DFT (r2SCAN) predicts that a (100) slab of orthorhombic AlBa<sub>3</sub>O<sub>4</sub>F (Pnma, orthorhombic) (terminated by O (out of OF), with F (out of OF), 2 Ba, Al, 2 O, Ba, O, O, Ba, 2 O, Al, 2 Ba, OF, OF and 2 Ba beneath, from the bulk band edges) has a surface electron affinity of -0.07 eV.
hybrid DFT (HSE06) predicts that a (001) slab of orthorhombic Cu<sub>2</sub>Y<sub>2</sub>O<sub>5</sub> (Pna2<sub>1</sub>, orthorhombic) (terminated by half a layer of O, with Cu beneath, from the bulk band edges) has a surface electron affinity of 3.02 eV.
hybrid DFT (HSE06) predicts that a (010) slab of monoclinic Rb<sub>4</sub>P<sub>2</sub>S<sub>6</sub>·6H<sub>2</sub>O (P2<sub>1</sub>/c, monoclinic) (terminated by 2 H (out of SH<sub>2</sub>), with O (out of RbO), Rb (out of RbO), S (out of SH<sub>2</sub>), Rb, H, HO, S, O, S, H, H, 2 P, H, H, S, O, S, HO, H, Rb, SH<sub>2</sub>, RbO, RbO, SH<sub>2</sub> and Rb beneath, from the bulk band edges) has a surface electron affinity of 1.24 eV.
hybrid DFT (HSE06) predicts that a (10-10) slab of trigonal Pb<sub>2</sub>K<sub>2</sub>Ge<sub>2</sub>O<sub>7</sub> (P-3, trigonal) (d<sub>slab</sub> = 15.0 Å) has a surface electron affinity of 1.80 eV.
hybrid DFT (HSE06) predicts that a (010) slab of monoclinic Cs<sub>2</sub>GeSeTe (P2<sub>1</sub>/m, monoclinic) (d<sub>slab</sub> = 8.8 Å) has a surface electron affinity of 1.99 eV.
DFT (r2SCAN) gives a (01-1) slab of triclinic Nb<sub>3</sub>InLiCl<sub>9</sub> (P-1, triclinic) (Cl-terminated, with Cl, Cl and Li beneath, from the bulk band edges) a surface electron affinity of 4.09 eV.
DFT (r2SCAN) gives a (10-1) slab of monoclinic ordered Mg<sub>0.75</sub>Zn<sub>0.25</sub>O (Cm, monoclinic) (Mg<sub>2</sub>O<sub>2</sub>-terminated, with MgZnO<sub>2</sub> beneath, from the bulk band edges) a surface electron affinity of 2.42 eV.
hybrid DFT (HSE06) gives a (100) slab of orthorhombic BiYO<sub>3</sub> (Pnma, orthorhombic) (terminated by 2 O, with O beneath, from the bulk band edges) a surface electron affinity of 2.35 eV.
DFT (PBEsol) gives a (11-20) slab of rhombohedral ZnPdF<sub>6</sub> (R-3, rhombohedral) (d<sub>slab</sub> = 7.5 Å) a surface electron affinity of 8.19 eV.
r2SCAN+rVV10 gives a (102) slab of tetragonal ordered Hg<sub>0.5</sub>Cd<sub>0.5</sub>Se (I-42d, tetragonal) (HgCdSe<sub>2</sub>-terminated, with HgCdSe<sub>2</sub> beneath, from the bulk band edges) a surface electron affinity of 5.57 eV.
hybrid DFT (HSE06) predicts that a (110) slab of cubic ordered In<sub>0.25</sub>Ga<sub>0.75</sub>As (P-43m, cubic) (InGaAs<sub>2</sub>-terminated, with Ga<sub>2</sub>As<sub>2</sub> beneath, from the bulk band edges) has a surface electron affinity of 4.18 eV.
DFT (r2SCAN) gives a (100) slab of cubic hafnium(IV) nitride (terminated by half a layer of Hf, with 2 N beneath, from the bulk band edges) a surface electron affinity of 2.35 eV.
DFT (r2SCAN) gives a (001) slab of tetragonal Bi<sub>2</sub>Pt<sub>4</sub>Ti<sub>3</sub>Sb<sub>2</sub> (I-42m, tetragonal) (terminated by half a layer of Pt, with Sb beneath, from the bulk band edges) a surface electron affinity of 3.76 eV.
r2SCAN+rVV10 predicts that a (10-11) slab of rhombohedral Nb<sub>6</sub>LuCl<sub>18</sub> (R-3, rhombohedral) (Cl-terminated, with Lu beneath, from the bulk band edges) has a surface electron affinity of 5.41 eV.
hybrid DFT (HSE06) predicts that the (001) surface of Ca2NiN2 (I4/mmm) (ending in Ca over N, from the bulk band edges) has a surface electron affinity of 1.08 eV.
hybrid DFT (HSE06) gives a (001) slab of orthorhombic platinum diselenide (PtSe<sub>2</sub>) (Pbca, orthorhombic) (Se-terminated, with Pt beneath, from the bulk band edges) a surface electron affinity of 3.93 eV.
hybrid DFT (HSE06) predicts that a (102) slab of monoclinic GaCaLiN<sub>2</sub> (P2<sub>1</sub>/c, monoclinic) (LiGa-terminated, with N beneath, from the bulk band edges) has a surface electron affinity of 0.27 eV.
HSEsol gives a (100) slab of orthorhombic Ag<sub>2</sub>RbCl<sub>3</sub> (Immm, orthorhombic) (d<sub>slab</sub> = 8.5 Å) a surface electron affinity of 3.18 eV.
r2SCAN+D3(BJ) gives the (11-20) surface of K3Cl2I (P-3m1) (9.2 Å film) a surface electron affinity of 1.15 eV.
HISS+SOC predicts that a (100) slab of tetragonal HgTl<sub>2</sub>GeTe<sub>4</sub> (I-42m, tetragonal) (d<sub>slab</sub> = 12.5 Å) has a surface electron affinity of 4.59 eV.
hybrid DFT (HSE06) gives a (110) slab of cubic ordered Mg<sub>0.75</sub>Hg<sub>0.25</sub>Te (P-43m, cubic) (MgHgTe<sub>2</sub>-terminated, with Mg<sub>2</sub>Te<sub>2</sub> beneath, from the bulk band edges) a surface electron affinity of 4.22 eV.
HSE06+D3 gives a free-standing 2D crystal of silicon phosphide (SiP) an electron affinity of 4.31 eV.
hybrid DFT (HSE06) predicts that a (110) slab of vacancy-ordered double perovskite rubidium hexabromotitanate(IV) (terminated by 2 Br, with Rb<sub>2</sub>TiBr<sub>2</sub> beneath, from the bulk band edges) has a surface electron affinity of 4.56 eV.
DFT (r2SCAN) predicts that a (100) slab of orthorhombic MgBa<sub>2</sub>P<sub>2</sub> (Cmc2<sub>1</sub>, orthorhombic) (d<sub>slab</sub> = 4.4 Å) has a surface electron affinity of 1.06 eV.